Computed values

formula & symmetry & theory & result \\
\hline
FMnSbSr & P4/nmm & DFT-r2SCAN & distance to the next valence band of its spin 0.00 eV \\
Am$_{2}$B$_{3}$Na$_{3}$O$_{9}$ & Amm2 & DFT-r2SCAN & distance to the next valence band of its spin 0.19 eV \\
AgMgZnF6 & C2/c & DFT-r2SCAN & distance to the next valence band of its spin 0.05 eV \\
In2IrO6 & Pnnm & DFT-r2SCAN & distance to the next valence band of its spin 0.00 eV \\
CuF$_{9}$K$_{3}$Pd$_{2}$ & C2/m & DFT-r2SCAN & distance to the next valence band of its spin 0.08 eV \\
CaMnF6 & C2/m & r2SCAN+U & distance to the next valence band of its spin 0.02 eV \\
Br$_{8}$I$_{2}$RbU & P$\bar{1}$ & r2SCAN+rVV10 & distance to the next valence band of its spin 0.00 eV \\
Ca$_{2}$IrNiO$_{6}$ & C2/m & r2SCAN+U & distance to the next valence band of its spin 0.15 eV \\
Rb$_{3}$Te$_{4}$U & P2/c & r2SCAN+rVV10 & distance to the next valence band of its spin 0.00 eV \\
AgCl$_{8}$Fe$_{2}$Tl & R$\bar{3}$ & r2SCAN+U+rVV10 & distance to the next valence band of its spin 0.00 eV \\
CaCrF$_{6}$K & P$\bar{3}$1c & r2SCAN+U & distance to the next valence band of its spin 0.00 eV; distance to the valence top of the other spin 2.32 eV \\
Al$_{2}$MnO$_{6}$Ti & R3 & r2SCAN+U & distance to the next valence band of its spin 0.00 eV \\
K$_{2}$O$_{6}$UW & I4/mmm & r2SCAN+U & distance to the next valence band of its spin 0.75 eV \\
K$_{3}$LiO$_{4}$Rh & C2/c & DFT-r2SCAN & distance to the next valence band of its spin 0.00 eV \\
C18H20MnN4O8 & P-1 & r2SCAN+rVV10 & distance to the next valence band of its spin 0.17 eV; distance to the valence top of the other spin 2.23 eV \\
O$_{6}$PuRhZn & P$\bar{3}$1c & DFT-r2SCAN & distance to the next valence band of its spin 0.00 eV \\
Cu$_{5}$Mn$_{2}$O$_{10}$ & P$\bar{1}$ & r2SCAN+U & distance to the next valence band of its spin 0.06 eV \\
Rb2FeNpO6 & Fm-3m & r2SCAN+U & distance to the next valence band of its spin 0.00 eV \\
CaTi2IrO8 & Cmmm & DFT-r2SCAN & distance to the next valence band of its spin 0.32 eV \\
Br$_{5}$Cs$_{2}$Mn & P4/mmm & r2SCAN+U+rVV10 & distance to the next valence band of its spin 0.07 eV \\
CsF$_{6}$KPa & P$\bar{3}$1c & DFT-r2SCAN & distance to the next valence band of its spin 0.00 eV \\
CoO$_{5}$RaSr$_{2}$ & I4/mcm & r2SCAN+U & distance to the next valence band of its spin 0.00 eV \\
AgCl$_{6}$IrMn & P$\bar{3}$1c & r2SCAN+U & distance to the next valence band of its spin 0.00 eV \\
F$_{5}$PdRb$_{2}$ & P4/mmm & DFT-r2SCAN & distance to the next valence band of its spin 1.14 eV \\
CoSiF$_{6}$·6H$_{2}$O & P$\bar{1}$ & r2SCAN+U+rVV10 & distance to the next valence band of its spin 0.03 eV; distance to the valence top of the other spin 0.50 eV \\
Tl2NbI4Br2 & C2/m & r2SCAN+rVV10 & distance to the next valence band of its spin 0.92 eV \\